| Compound | Symmetry | System | Functional | Remark | Result |
|---|---|---|---|---|---|
| CoPt<sub>6</sub>In | P4/mmm, no. 123 | - | r²SCAN | - | magnetization 0.34 T; spin polarisation at the Fermi level 4 % |
| MgNb2Pd9 | P4/mmm | - | r²SCAN | - | closest Nb–Pd contact distance 2.68 Å; shortest Pd–Pd distance 2.75 Å; closest Mg–Pd contact distance 2.78 Å |
| Rh<sub>2</sub>CoGa | P4/mmm, no. 123 | - | r²SCAN | - | ε<sub>2</sub>^inter(3 eV) 15; ε<sub>2</sub>^inter(5 eV) 5.9 |
| Tl3Sr2PaO6 | C2/m | - | r²SCAN | - | E<sub>hull</sub> 58 meV/atom; atomisation energy per atom 5.18 eV/atom; ρ<sub>calc</sub> 8.27 g/cm3; ΔH<sub>f</sub> (incl. SOC) -2.377 eV/atom |
| Ge<sub>3</sub>C<sub>2</sub> | I-4m2, no. 119 | at 4 GPa | r²SCAN | - | electronic density of states near the Fermi level (within about 0.2 eV) 0.293 states/eV per atom |
| Zr<sub>4</sub>TaN<sub>4</sub> | I4/m, no. 87 | neutral vacancy on the N sublattice (V<sub>N</sub>), N-rich regime | r²SCAN | - | unrelaxed formation energy E<sub>f</sub> 4.00 eV; net magnetic moment change Δμ 0.0 Bohr magnetons |
| RuCo<sub>2</sub>Al | Fm-3m, no. 225 | - | GGA-PBEsol | - | softest optical mode frequency at q = 0 (negative if unstable) 208.5 cm^-1 |
| Li4Co3MnO8 | P-1 | - | r²SCAN+U | - | total magnetic moment per atom 0.00 μB per atom |
| NaVO<sub>2</sub>F<sub>2</sub> | P2<sub>1</sub>, no. 4 | substitutional Mg on the Na site (Mg<sub>Na</sub>), under the most favorable growth conditions for the defect | r²SCAN with HSE06 band edges | further charges may be stable | defect formation energy at mid-gap -0.32 eV |
| SrTiV<sub>2</sub>O<sub>8</sub> | P-3m1, no. 164 | +3.6% (11-20) biaxial strain | HSE | - | calculated minimum direct band gap 3.692 eV; energy difference ΔE with respect to the unstrained lattice 13.88 meV/atom; mean biaxial stress (tension positive) 4.282 GPa |
| SmBO<sub>3</sub> (samarium borate) | C2/c, no. 15 | element: O, temperature: 1200, vacancies: 2 | PET-OMat corrected by r²SCAN, by classical dynamics | - | log₁₀ of the oxygen self-diffusion coefficient (or its upper limit) from molecular dynamics with a DFT-corrected interatomic potential at 1200 K with 2% of O sites vacant -6.83 cm²/s; base-10 logarithm of the partial ionic conductivity of oxygen at 1200 K with 2% of O sites unoccupied (value or upper bound) -1.54 log₁₀ of S/cm; Arrhenius activation energy of oxygen diffusivity with 2% of oxygen sites unoccupied from MD simulations using a DFT-corrected machine-learning potential 0.69 eV |
| Co2Ta9Se6 | P-62m | - | r²SCAN | - | DOS at the Fermi level (SOC included) 0.41 per eV per atom |